Calculated properties

1. Cd2Sn2SbP3 (C2), In on Cd's site, in the growth that favours it most: r2SCAN+rVV10 with HSE06 band edges defect formation energy E^f for a mid-gap Fermi level 0.08 eV
2. hafnium pentatelluride (HfTe5) (Cmcm): HSE06 with spin–orbit coupling σ_cc/τ at zero doping and T = 300 K 0.79 ×10¹⁸ per Ω m s, σ_cc/τ at zero doping and T = 600 K 5.7 ×10¹⁸ per Ω m s, σ_cc/τ at zero doping and T = 900 K 15 ×10¹⁸ per Ω m s
3. calcium copper silicide CaCu4Si3 (P4/mmm): DFT-r2SCAN plasma energy 6.06 eV, Fermi velocity v_F (rms) 7.91 ×10⁵ m/s, ρλ 10.9 ×10⁻¹⁶ Ω m², lowest free-carrier plasma energy 5.48 eV, Drude plasma energy (maximum over directions) 6.34 eV, product of resistivity and electron mean free path along the most favourable axis 10.3 ×10⁻¹⁶ Ω m²
4. Sc3IrZn3Ge2 (P-62m): PBEsol with spin–orbit coupling plasma frequency along the a axis 3.1 eV, plasma energy along the c axis 2.9 eV
5. Si2(CN2)N2 (Aea2), S on N's site, site 8b at 0.03 0.09 0.06: DFT-HSE06 donor level (0/+1) above E_v 2.66 eV, donor level (0/+1) below E_c 3.13 eV, acceptor level (-1/0) above E_v 3.77 eV, acceptor level (-1/0) below E_c 2.02 eV
6. Y4N2Te2Se (C2/m), electrons: HSE06 with spin–orbit coupling peak thermoelectric power factor per relaxation time at 300 K 13 ×10¹⁰ W/(m K² s), peak thermoelectric power factor per relaxation time at 600 K 26 ×10¹⁰ W/(m K² s), peak thermoelectric power factor per relaxation time at 900 K 33 ×10¹⁰ W/(m K² s)
7. PbBi6PtI12 (R-3): r2SCAN+rVV10 E_hull 0.0 meV/atom, cohesive energy per atom 2.59 eV atom⁻¹, mass per unit volume 6.53 g/cm3, formation enthalpy with spin-orbit coupling -0.430 eV atom⁻¹
8. tetragonal Bi2MgO6 (110) grown on trigonal Ba3MgNb2O9 (11-20): r2SCAN+rVV10 work of separation per unit area 1.38 J m⁻², shortest distance across the interface 2.07 angstrom, interfacial dipole energy 1.05 eV
9. Ga7AlTe2Se6 (P3m1): HSE06+D3 calculated band gap E_g 1.63 eV
10. La4Pd2O (I4/mmm): DFT-r2SCAN interband ε_2 at 0.5 eV 53, interband ε_2 at 0.75 eV 31, interband ε_2 at 1 eV 22, interband ε_2 at 1.25 eV 16, interband ε_2 at 1.5 eV 12, interband ε_2 at 2 eV 14
11. V5W4Pd (P4/mmm): DFT-r2SCAN net spin magnetisation including spin-orbit coupling 1.64 μB per formula unit
12. CoAu5In2Bi2 intermetallic (P3m1), at 2 GPa: WC (remark: doubtful) N(E) within ~0.2 eV of E_F 0.446 states/eV per atom
13. β-Al0.5In0.25Ga1.25O3/β-Al0.25Ga1.75O3 on β-Ga2O3(−201): a dielectric-dependent hybrid with spin–orbit coupling (remark: this method failed a lab check: barrier for holes) valence band offset of β-Al0.5In0.25Ga1.25O3 with respect to β-Al0.25Ga1.75O3 0.160 eV
14. La2Pd2Pt6Sb (Amm2): DFT-r2SCAN hyperbolic bandwidth 0.00 eV, average imaginary part of the interband relative permittivity (800–2500 nm) 41
15. cubic PbSe (110) grown on trigonal SiO2 (01-11): r2SCAN+rVV10 work of separation per unit area 0.257 J m⁻², shortest distance across the interface 2.13 angstrom, interfacial dipole energy -0.927 eV
16. BaMgZnBi2 (P3m1): DFT-HSE06 bandgap calculated with spin–orbit coupling (SOC) 0.00 eV
17. BeCdSe2 (I-42d): DFT-HSE06 bulk modulus B 64 GPa
18. uranium aluminum silicide U4Al7Si5 (I4/mmm), (001)-oriented surface, Si-terminated, with 3 Al beneath: DFT-r2SCAN workfunction 3.46 eV
19. ordered In0.75Al0.25Sb (I-42m): r2SCAN+rVV10 hole eff. mass (ab plane) 0.35 m0, c-axis hole effective mass 0.34 m0
20. ZrRhCuAl intermetallic (F-43m): DFT-r2SCAN number of electrons in occupied 4d states per Zr atom 3.1, E_F-referenced center of mass of the occupied Zr 4d partial DOS -2.74 eV, number of electrons in occupied 4d states per Rh atom 8.4, E_F-referenced center of mass of the occupied Rh 4d partial DOS -2.89 eV, number of electrons in occupied 3d states per Cu atom 9.7, E_F-referenced center of mass of the occupied Cu 3d partial DOS -3.47 eV
21. SrAlSn3 intermetallic (I4mm): DFT-r2SCAN small-sphere absorption in water over the 400–700 nm range 9.9 μm²/μm³, small-sphere absorption in water over the 700–1350 nm range 3.9 μm²/μm³
22. erbium nickel antimonide ErNiSb (F-43m), keeping the ErNiBi lattice: DFT-r2SCAN C12 29.59 GPa, C44 44.28 GPa, maximum site-projected spin moment 2.929 Bohr magnetons, ν_VRH 0.213, aggregate compressional wave velocity V_P 4.017 km/s, S-wave velocity of the polycrystalline material 2.425 km/s
23. TlBiMn2O6 (R3): r2SCAN+U E_hull 83 meV/atom, mass per unit volume 8.56 g/cm3, formation enthalpy with spin-orbit coupling -1.474 eV atom⁻¹
24. SrNH (Pnma): DFT-r2SCAN (remark: without LO-TO splitting) maximum zone-center phonon frequency (no LO-TO splitting) 3323 cm-1
25. cadmium beryllium sulfide CdBeS2 (I-42d): DFT-r2SCAN n (E ⊥ c) 2.345, refractive index for polarisation parallel to the c-axis 2.260
26. iron nickel telluride FeNi2Te4 (C2/m), ε_biax = +3% in the (001) plane, all other strains zero: DFT-PBEsol N(E) within ~0.2 eV of E_F 0.863 states/eV per atom, spin polarisation in the vicinity of the Fermi level -29.99 %, maximum site-projected spin moment 1.386 Bohr magnetons, strain energy per atom 19.29 meV/atom, average of the two in-plane principal stresses (tension taken as positive) 4.749 GPa
27. Hg3SeTe2 (P-4m2), on the lattice of Cd3SeTe2: DFT-r2SCAN mean distance to the closest neighbouring atom 2.760 angstrom, average distance from the Hg site to its 4 nearest neighbors 2.779 angstrom
28. osmium molybdenum rhenium oxide OsMoRe2O12 (P4/mmm): DFT-r2SCAN mass per unit volume 6.67 g/cm3, energy relative to the most stable decomposition products 21 meV/atom, cohesive energy per atom 5.54 eV atom⁻¹
29. Pd3CuZn12 intermetallic (P4/mmm): DFT-r2SCAN CIE L* 85, CIELAB red-green coordinate a* 0.00, b* 5, CIELAB chroma C* 5
30. Cu2HgSiTe3Se (Cm): DFT-HSE06 largest eigenvalue of the κ_l tensor at 300 K (HSE06 + BTE) 1.78 W/m-K
31. strontium hafnium titanium oxide Sr3Hf2TiO9 (P-3m1), n-type carriers: r2SCAN with spin–orbit coupling S at carrier concentration 1e+18 cm⁻³ and T = 300 K -591 uV/K, S at carrier concentration 1e+19 cm⁻³ and T = 300 K -395 uV/K, S at carrier concentration 1e+20 cm⁻³ and T = 300 K -212 uV/K, S at carrier concentration 1e+21 cm⁻³ and T = 300 K -89 uV/K
32. SrTeF6 (C2/m): DFT-HSE06 calculated direct band gap 5.03 eV, bandgap calculated with spin–orbit coupling (SOC) 4.70 eV, calculated smallest same-k valence-to-conduction gap with SOC 4.78 eV